Computed values

crystal & space group & theory & Fermi-level DOS projected onto Ba 5d orbitals (per eV per Ba atom) & Fermi-level DOS projected onto La 5d orbitals (per eV per La atom) & Fermi-level DOS projected onto La 4f orbitals (per eV per La atom) & Fermi-level DOS projected onto Se 4p orbitals (per eV per Se atom) \\
\hline
BaLa$_3$Se$_4$ & P6$_3$/mmc, No. 194 & r2SCAN+rVV10 & 0.49 & 0.90 & 0.21 & 0.061 \\